Computed values

F1 H5 N1 O4 P1 Sn1 (Pnma, no. 62) was studied in r2SCAN+rVV10 shifted to the HSE06 gap, where its refractive index at 589 nm (along a) equals 1.89, its refractive index at 589 nm (along b) equals 1.78 and its refractive index at 589 nm (along c) equals 1.71. body-centered tetragonal zinc oxide was studied in r2SCAN shifted to the HSE06 gap, where its refractive index at 589 nm (across c) equals 1.98 and its refractive index at 589 nm (along c) equals 2.04. Experimentally, ZnO (P63mc) has a refractive index of 2.008 (in the basal plane, 298 K). Experimentally, ZnO (wurtzite, P63mc) has a refractive index of 2.015 (along c, wavelength within 546-633 nm). In3 Pa1 Se8 Y3 (R-3m, no. 166) was studied in r2SCAN+rVV10 shifted to the HSE06 gap, where its refractive index at 589 nm (across c) equals 2.88 and its refractive index at 589 nm (along c) equals 3.03. Br6 K1 Li2 Mn1 (P-1, no. 2) was studied in r2SCAN+U+rVV10 shifted to the HSE06 gap, where its refractive index at 589 nm (at 19° from b) equals 1.80, its refractive index at 589 nm (at 56° from c) equals 1.74 and its refractive index at 589 nm (at 52° from c) equals 1.97.